At the r2SCAN+rVV10 level, monoclinic C$_8$H$_4$Br$_6$ [C2/c] shows a shear modulus of 5.0 GPa, a Young's modulus of 13.1 GPa, a Poisson ratio of 0.32, a density of 3.14 g/cm³, a hydrostatic bulk modulus of 11.8 GPa and a universal anisotropy index of 2.8.

According to r²SCAN, monoclinic La$_5$Co$_2$ intermetallic [C2/c] has a shear modulus of 14.0 GPa, a Young's modulus of 37.1 GPa, a Poisson ratio of 0.33, a density of 6.74 g/cm³, a hydrostatic bulk modulus of 36.2 GPa and a universal anisotropy index of 0.47.

According to r²SCAN, trigonal NiPtSn$_2$ intermetallic [P$\bar{3}$m1] has a shear modulus of 52.9 GPa, a Young's modulus of 140 GPa, a Poisson ratio of 0.33, a density of 11 g/cm³, a hydrostatic bulk modulus of 133 GPa and a universal anisotropy index of 1.1.

According to r²SCAN, SrIrCuZn [R3m] has a shear modulus of 29.7 GPa, a Young's modulus of 78.4 GPa, a Poisson ratio of 0.32, a density of 8.00 g/cm³, a hydrostatic bulk modulus of 68.4 GPa and a universal anisotropy index of 3.0.

At the r²SCAN level, cubic La$_4$CuIn$_{12}$ intermetallic [Im$\bar{3}$m] shows a shear modulus of 31.6 GPa, a Young's modulus of 80.3 GPa, a Poisson ratio of 0.27, a density of 7.51 g/cm³, a hydrostatic bulk modulus of 58.9 GPa and a universal anisotropy index of 0.01.

According to r²SCAN, TaNb2W2 [Cmcm] has a shear modulus of 56.9 GPa, a Young's modulus of 158 GPa, a Poisson ratio of 0.39, a density of 14.3 g/cm³, a hydrostatic bulk modulus of 230 GPa and a universal anisotropy index of 0.50.

At the r2SCAN+rVV10 level, trigonal nickel gold antimonide (NiAu$_2$Sb$_6$) [P$\bar{3}$1m] shows a shear modulus of 36.7 GPa, a Young's modulus of 96.1 GPa, a Poisson ratio of 0.31, a density of 8.94 g/cm³, a hydrostatic bulk modulus of 83.3 GPa and a universal anisotropy index of 0.62.

According to r²SCAN, tetragonal ZrRuIn$_5$ intermetallic [P4/mmm] has a shear modulus of 41.9 GPa, a Young's modulus of 110 GPa, a Poisson ratio of 0.31, a density of 8.41 g/cm³, a hydrostatic bulk modulus of 96.4 GPa and a universal anisotropy index of 0.15.

According to r²SCAN, Ba3MgTaNbO9 [P3m1] has a shear modulus of 88.6 GPa, a Young's modulus of 221 GPa, a Poisson ratio of 0.24, a density of 6.89 g/cm³, a hydrostatic bulk modulus of 144 GPa and a universal anisotropy index of 0.15.

At the r²SCAN level, Zr4Pd3Au [Pm] shows a shear modulus of 32.1 GPa, a Young's modulus of 89.6 GPa, a Poisson ratio of 0.40, a density of 9.45 g/cm³, a hydrostatic bulk modulus of 139 GPa and a universal anisotropy index of 2.7.

At the r²SCAN level, monoclinic La$_3$Mg$_7$Ga$_4$ intermetallic [C2/m] shows a shear modulus of 34 GPa and a Young's modulus of 83 GPa.

At the r²SCAN level, orthorhombic potassium copper oxide (KCuO$_2$) [Cmcm] shows a shear modulus of 19 GPa and a Young's modulus of 50 GPa.

At the r²SCAN level, cubic lanthanum rhodium fluoride (LaRhF$_6$) [Fm$\bar{3}$m] shows a shear modulus of 28.7 GPa, a Young's modulus of 77.2 GPa, a Poisson ratio of 0.35, a density of 3.73 g/cm³, a hydrostatic bulk modulus of 83.5 GPa and a universal anisotropy index of 10.

At the r²SCAN level, monoclinic Sc$_6$P$_3$SeS$_2$ [C2/m] shows a shear modulus of 68.7 GPa, a Young's modulus of 167 GPa, a Poisson ratio of 0.22, a density of 3.73 g/cm³, a hydrostatic bulk modulus of 98.7 GPa and a universal anisotropy index of 0.35.

At the r2SCAN+U level, triclinic SrZnMn(PO$_4$)$_2$ [P$\bar{1}$] shows a shear modulus of 39 GPa and a Young's modulus of 102 GPa.

At the r²SCAN level, monoclinic CaLaTi$_2$O$_5$N [Pc] shows a shear modulus of 100 GPa and a Young's modulus of 254 GPa.

At the r2SCAN+rVV10 level, orthorhombic barium scandium phosphide (Ba$_3$ScP$_3$) [Pnma] shows a shear modulus of 19.6 GPa, a Young's modulus of 50.2 GPa, a Poisson ratio of 0.28, a density of 4.14 g/cm³, a hydrostatic bulk modulus of 37.3 GPa and a universal anisotropy index of 0.25.

At the r2SCAN+rVV10 level, Ba4Sn9Bi3 [P63/mmc] shows a shear modulus of 19 GPa and a Young's modulus of 48 GPa.

At the r2SCAN+rVV10 level, BiGaSe2 [R-3m] shows a shear modulus of 19 GPa and a Young's modulus of 52 GPa.

At the r²SCAN level, monoclinic chromium niobium sulfide (Cr$_4$Nb$_9$S$_{16}$) [C2] shows a shear modulus of 58 GPa and a Young's modulus of 145 GPa.

According to r2SCAN+rVV10, CsBi2VO6 [P-1] has a shear modulus of 12 GPa and a Young's modulus of 33 GPa.

According to r²SCAN, BaPd6Sb4 [P-6m2] has a shear modulus of 31.1 GPa, a Young's modulus of 85.1 GPa, a Poisson ratio of 0.37, a density of 9.37 g/cm³, a hydrostatic bulk modulus of 109 GPa and a universal anisotropy index of 0.16.

At the r²SCAN level, Zr2CoRu [P4/mmm] shows a shear modulus of 75.0 GPa, a Young's modulus of 195 GPa, a Poisson ratio of 0.30, a density of 8.39 g/cm³, a hydrostatic bulk modulus of 161 GPa and a universal anisotropy index of 0.17.

At the r²SCAN level, MgRh3B [Pm-3m] shows a shear modulus of 106 GPa, a Young's modulus of 268 GPa, a Poisson ratio of 0.27, a density of 8.46 g/cm³, a hydrostatic bulk modulus of 195 GPa and a universal anisotropy index of 0.69.